{"compound": "CdBeS₂", "space_group": "I-42d", "method": "DFT-r2SCAN", "main component Vzz of the EFG tensor at S [×10²¹ V/m²]": 1.27, "electric field gradient asymmetry η at the sulfur nucleus": 0.66, "absolute value of the nuclear quadrupole coupling constant of sulfur [MHz]": 2.12, "highest ν_NQR(S) [MHz]": 1.14}
{"compound": "Sr₂RhHfO₆", "space_group": "C2/m", "method": "DFT-r2SCAN", "main component Vzz of the EFG tensor at Hf [×10²¹ V/m²]": 1.82, "electric field gradient asymmetry η at the hafnium nucleus": 0.73, "absolute value of the nuclear quadrupole coupling constant of hafnium [MHz]": 149, "highest ν_NQR(Hf) [MHz]": 30.0}
{"compound": "MgNi₂In₂", "space_group": "P2₁/m", "method": "DFT-r2SCAN", "main component Vzz of the EFG tensor at Mg [×10²¹ V/m²]": 2.72, "electric field gradient asymmetry η at the magnesium nucleus": 0.11, "absolute value of the nuclear quadrupole coupling constant of magnesium [MHz]": 13.1, "highest ν_NQR(Mg) [MHz]": 3.92}
{"compound": "ivsite (Na₃(HSO₄)(SO₄))", "method": "DFT-r2SCAN", "main component Vzz of the EFG tensor at H [×10²¹ V/m²]": 1.28, "electric field gradient asymmetry η at the hydrogen nucleus": 0.41, "absolute value of the nuclear quadrupole coupling constant of hydrogen [MHz]": 0.088, "highest ν_NQR(H) [MHz]": 0.075}
{"compound": "Ge₃SbTe₆", "space_group": "P2₁/m", "method": "r2SCAN+rVV10", "main component Vzz of the EFG tensor at Sb [×10²¹ V/m²]": -8.29, "electric field gradient asymmetry η at the antimony nucleus": 0.61, "absolute value of the nuclear quadrupole coupling constant of antimony [MHz]": 109, "highest ν_NQR(Sb) [MHz]": 30.7}
{"compound": "Na₃La₂SmS₆", "space_group": "C2/m", "method": "r2SCAN+rVV10", "main component Vzz of the EFG tensor at La [×10²¹ V/m²]": 4.80, "electric field gradient asymmetry η at the lanthanum nucleus": 0.06, "absolute value of the nuclear quadrupole coupling constant of lanthanum [MHz]": 23.9, "highest ν_NQR(La) [MHz]": 5.12}
{"compound": "Hf₃NbRh₂", "space_group": "P4/mmm", "method": "DFT-r2SCAN", "main component Vzz of the EFG tensor at Nb [×10²¹ V/m²]": 10.5, "electric field gradient asymmetry η at the niobium nucleus": 0.00, "absolute value of the nuclear quadrupole coupling constant of niobium [MHz]": 80.9, "highest ν_NQR(Nb) [MHz]": 13.5, "main component Vzz of the EFG tensor at Rh [×10²¹ V/m²]": -6.02, "electric field gradient asymmetry η at the rhodium nucleus": 0.00}
{"compound": "Sr₂PdZn", "space_group": "R3m", "method": "r2SCAN+rVV10", "main component Vzz of the EFG tensor at Pd [×10²¹ V/m²]": 6.05, "electric field gradient asymmetry η at the palladium nucleus": 0.00, "absolute value of the nuclear quadrupole coupling constant of palladium [MHz]": 96.6, "highest ν_NQR(Pd) [MHz]": 29.0, "main component Vzz of the EFG tensor at Zn [×10²¹ V/m²]": 7.32, "electric field gradient asymmetry η at the zinc nucleus": 0.00}
{"compound": "Ti₅Rh₃", "space_group": "Im-3m", "method": "DFT-r2SCAN", "main component Vzz of the EFG tensor at Rh [×10²¹ V/m²]": -10.3, "electric field gradient asymmetry η at the rhodium nucleus": 0.00}
{"compound": "BaNi₄As₂", "space_group": "R-3m", "method": "DFT-r2SCAN", "main component Vzz of the EFG tensor at Ba [×10²¹ V/m²]": -11.5, "electric field gradient asymmetry η at the barium nucleus": 0.00, "absolute value of the nuclear quadrupole coupling constant of barium [MHz]": 65.4, "highest ν_NQR(Ba) [MHz]": 32.7, "main component Vzz of the EFG tensor at As [×10²¹ V/m²]": -7.07, "electric field gradient asymmetry η at the arsenic nucleus": 0.00}
{"compound": "Na₂MgI₂Br₂", "space_group": "Cmmm", "method": "r2SCAN+rVV10", "main component Vzz of the EFG tensor at Br [×10²¹ V/m²]": 5.96, "electric field gradient asymmetry η at the bromine nucleus": 0.04, "absolute value of the nuclear quadrupole coupling constant of bromine [MHz]": 44.5, "highest ν_NQR(Br) [MHz]": 22.2}
{"compound": "C3H7O2N", "space_group": "P-1", "method": "r2SCAN+rVV10", "main component Vzz of the EFG tensor at N [×10²¹ V/m²]": -7.37, "electric field gradient asymmetry η at the nitrogen nucleus": 0.37, "absolute value of the nuclear quadrupole coupling constant of nitrogen [MHz]": 3.64, "highest ν_NQR(N) [MHz]": 3.07}
{"compound": "BaY₃(BO₃)₄", "space_group": "R32", "method": "DFT-r2SCAN", "main component Vzz of the EFG tensor at Ba [×10²¹ V/m²]": -4.73, "electric field gradient asymmetry η at the barium nucleus": 0.00, "absolute value of the nuclear quadrupole coupling constant of barium [MHz]": 27.0, "highest ν_NQR(Ba) [MHz]": 13.5, "main component Vzz of the EFG tensor at Y [×10²¹ V/m²]": -4.53, "electric field gradient asymmetry η at the yttrium nucleus": 0.84}
{"compound": "PaFeAsN", "space_group": "P4/nmm", "method": "DFT-r2SCAN", "main component Vzz of the EFG tensor at Fe [×10²¹ V/m²]": 1.68, "electric field gradient asymmetry η at the iron nucleus": 0.00, "main component Vzz of the EFG tensor at As [×10²¹ V/m²]": -0.17, "electric field gradient asymmetry η at the arsenic nucleus": 0.00, "absolute value of the nuclear quadrupole coupling constant of arsenic [MHz]": 1.31, "highest ν_NQR(As) [MHz]": 0.655}
{"compound": "ZrGa2Al6", "space_group": "C2/m", "method": "DFT-r2SCAN", "main component Vzz of the EFG tensor at Zr [×10²¹ V/m²]": -4.95, "electric field gradient asymmetry η at the zirconium nucleus": 0.15, "absolute value of the nuclear quadrupole coupling constant of zirconium [MHz]": 21.1, "highest ν_NQR(Zr) [MHz]": 6.30, "main component Vzz of the EFG tensor at Ga [×10²¹ V/m²]": 6.20, "electric field gradient asymmetry η at the gallium nucleus": 0.29}
{"compound": "AgBi₂TaO₆", "space_group": "P2₁/c", "method": "DFT-r2SCAN", "main component Vzz of the EFG tensor at Ag [×10²¹ V/m²]": 18.4, "electric field gradient asymmetry η at the silver nucleus": 0.94, "main component Vzz of the EFG tensor at Bi [×10²¹ V/m²]": -46.5, "electric field gradient asymmetry η at the bismuth nucleus": 0.27, "absolute value of the nuclear quadrupole coupling constant of bismuth [MHz]": 474, "highest ν_NQR(Bi) [MHz]": 78.6}
{"compound": "K₂CrI₄", "space_group": "I4/mmm", "method": "r2SCAN+U+rVV10", "main component Vzz of the EFG tensor at K [×10²¹ V/m²]": -0.48, "electric field gradient asymmetry η at the potassium nucleus": 0.00, "absolute value of the nuclear quadrupole coupling constant of potassium [MHz]": 0.704, "highest ν_NQR(K) [MHz]": 0.352, "main component Vzz of the EFG tensor at Cr [×10²¹ V/m²]": 2.22, "electric field gradient asymmetry η at the chromium nucleus": 0.00}
{"compound": "AlB2-type CaGa₂", "method": "DFT-r2SCAN", "main component Vzz of the EFG tensor at Ca [×10²¹ V/m²]": 0.10, "electric field gradient asymmetry η at the calcium nucleus": 0.00, "absolute value of the nuclear quadrupole coupling constant of calcium [MHz]": 0.097, "highest ν_NQR(Ca) [MHz]": 0.021, "main component Vzz of the EFG tensor at Ga [×10²¹ V/m²]": 5.34, "electric field gradient asymmetry η at the gallium nucleus": 0.00}
{"compound": "FrCoF₆", "space_group": "P-1", "method": "r2SCAN+U", "main component Vzz of the EFG tensor at Fr [×10²¹ V/m²]": -8.52, "electric field gradient asymmetry η at the francium nucleus": 0.41, "main component Vzz of the EFG tensor at Co [×10²¹ V/m²]": 18.5, "electric field gradient asymmetry η at the cobalt nucleus": 0.07, "absolute value of the nuclear quadrupole coupling constant of cobalt [MHz]": 188, "highest ν_NQR(Co) [MHz]": 40.3}
{"compound": "RuBrCl6", "space_group": "C2/c", "method": "r2SCAN+rVV10", "main component Vzz of the EFG tensor at Ru [×10²¹ V/m²]": 10.3, "electric field gradient asymmetry η at the ruthenium nucleus": 0.28, "absolute value of the nuclear quadrupole coupling constant of ruthenium [MHz]": 115, "highest ν_NQR(Ru) [MHz]": 34.0, "main component Vzz of the EFG tensor at Br [×10²¹ V/m²]": 127, "electric field gradient asymmetry η at the bromine nucleus": 0.01}
{"compound": "La3ZnAlS7", "space_group": "P63", "method": "DFT-r2SCAN", "main component Vzz of the EFG tensor at La [×10²¹ V/m²]": 9.11, "electric field gradient asymmetry η at the lanthanum nucleus": 0.80, "absolute value of the nuclear quadrupole coupling constant of lanthanum [MHz]": 45.4, "highest ν_NQR(La) [MHz]": 9.07, "main component Vzz of the EFG tensor at Zn [×10²¹ V/m²]": 16.2, "electric field gradient asymmetry η at the zinc nucleus": 0.00}
{"compound": "SrCaBi", "space_group": "P4/nmm", "method": "r2SCAN+rVV10", "main component Vzz of the EFG tensor at Sr [×10²¹ V/m²]": -1.56, "electric field gradient asymmetry η at the strontium nucleus": 0.00, "absolute value of the nuclear quadrupole coupling constant of strontium [MHz]": 11.5, "highest ν_NQR(Sr) [MHz]": 1.91, "main component Vzz of the EFG tensor at Ca [×10²¹ V/m²]": -1.12, "electric field gradient asymmetry η at the calcium nucleus": 0.00}
{"compound": "NaSrB₁₂", "space_group": "Fm-3m", "method": "DFT-r2SCAN", "main component Vzz of the EFG tensor at Na [×10²¹ V/m²]": 0.00, "main component Vzz of the EFG tensor at Sr [×10²¹ V/m²]": 0.00, "main component Vzz of the EFG tensor at B [×10²¹ V/m²]": -1.53, "electric field gradient asymmetry η at the boron nucleus": 0.06, "absolute value of the nuclear quadrupole coupling constant of boron [MHz]": 1.50, "highest ν_NQR(B) [MHz]": 0.752}
{"compound": "La₅Mg₄Cu", "space_group": "P4/mmm", "method": "DFT-r2SCAN", "main component Vzz of the EFG tensor at Cu [×10²¹ V/m²]": -1.03, "electric field gradient asymmetry η at the copper nucleus": 0.00, "absolute value of the nuclear quadrupole coupling constant of copper [MHz]": 5.46, "highest ν_NQR(Cu) [MHz]": 2.73}
{"compound": "LaY₆Sc₂", "space_group": "P-62m", "method": "DFT-r2SCAN", "main component Vzz of the EFG tensor at La [×10²¹ V/m²]": 1.41, "electric field gradient asymmetry η at the lanthanum nucleus": 0.00, "absolute value of the nuclear quadrupole coupling constant of lanthanum [MHz]": 7.04, "highest ν_NQR(La) [MHz]": 1.51, "main component Vzz of the EFG tensor at Sc [×10²¹ V/m²]": 0.11, "electric field gradient asymmetry η at the scandium nucleus": 0.00}
{"compound": "Sc5Ni4Ge4Si2", "space_group": "Immm", "method": "DFT-r2SCAN", "main component Vzz of the EFG tensor at Ni [×10²¹ V/m²]": 3.53, "electric field gradient asymmetry η at the nickel nucleus": 0.48, "absolute value of the nuclear quadrupole coupling constant of nickel [MHz]": 13.8, "highest ν_NQR(Ni) [MHz]": 7.18, "main component Vzz of the EFG tensor at Ge [×10²¹ V/m²]": 7.81, "electric field gradient asymmetry η at the germanium nucleus": 0.56}
{"compound": "BiSc3(BO3)4", "space_group": "R32", "method": "DFT-r2SCAN", "main component Vzz of the EFG tensor at Bi [×10²¹ V/m²]": -12.5, "electric field gradient asymmetry η at the bismuth nucleus": 0.00, "absolute value of the nuclear quadrupole coupling constant of bismuth [MHz]": 128, "highest ν_NQR(Bi) [MHz]": 21.3, "main component Vzz of the EFG tensor at Sc [×10²¹ V/m²]": -1.80, "electric field gradient asymmetry η at the scandium nucleus": 0.04}
{"compound": "Ni₂AgZn₉", "space_group": "P4/mmm", "method": "DFT-r2SCAN", "main component Vzz of the EFG tensor at Ag [×10²¹ V/m²]": 0.68, "electric field gradient asymmetry η at the silver nucleus": 0.00}
{"compound": "Hf₂Zr₃Co₂", "space_group": "C2/m", "method": "DFT-r2SCAN", "main component Vzz of the EFG tensor at Hf [×10²¹ V/m²]": -6.97, "electric field gradient asymmetry η at the hafnium nucleus": 0.30, "absolute value of the nuclear quadrupole coupling constant of hafnium [MHz]": 568, "highest ν_NQR(Hf) [MHz]": 121, "main component Vzz of the EFG tensor at Co [×10²¹ V/m²]": 6.52, "electric field gradient asymmetry η at the cobalt nucleus": 0.36}
{"compound": "Ti3RhAl2N", "space_group": "Fd-3m", "method": "DFT-r2SCAN", "main component Vzz of the EFG tensor at Ti [×10²¹ V/m²]": -1.81, "electric field gradient asymmetry η at the titanium nucleus": 0.98, "absolute value of the nuclear quadrupole coupling constant of titanium [MHz]": 10.8, "highest ν_NQR(Ti) [MHz]": 2.08, "main component Vzz of the EFG tensor at Rh [×10²¹ V/m²]": 3.87, "electric field gradient asymmetry η at the rhodium nucleus": 0.00}
{"compound": "Na₂CaNpSe₄", "space_group": "P2/m", "method": "r2SCAN+rVV10", "main component Vzz of the EFG tensor at Ca [×10²¹ V/m²]": 0.66, "electric field gradient asymmetry η at the calcium nucleus": 0.28, "absolute value of the nuclear quadrupole coupling constant of calcium [MHz]": 0.651, "highest ν_NQR(Ca) [MHz]": 0.138}
{"compound": "Ca₂NiTaO₆", "space_group": "P2₁/m", "method": "r2SCAN+U", "main component Vzz of the EFG tensor at Ni [×10²¹ V/m²]": 4.06, "electric field gradient asymmetry η at the nickel nucleus": 0.22, "absolute value of the nuclear quadrupole coupling constant of nickel [MHz]": 15.9, "highest ν_NQR(Ni) [MHz]": 8.01, "main component Vzz of the EFG tensor at Ta [×10²¹ V/m²]": 9.53, "electric field gradient asymmetry η at the tantalum nucleus": 0.60}